We ran r2SCAN meta-GGA on LiInSi2N4 [Pc] and found that its cell volume is 173.6 Å³ and its number of formula units Z is 2.

We ran r2SCAN meta-GGA on Ag2CuRhF6 [P21/c, no. 14] and found that its cell volume (20 atoms) is 256.6 Å³.

When SrSO3 [P21/m] is calculated with vdW-DF2, the cell volume is 153.5 Å³ and the number of atoms in the cell is 10.

When Ta3AlC2 MAX phase is calculated with RPBE, the cell volume (12 atoms) is 162.8 Å³ and the volume per atom is 13.57 Å³.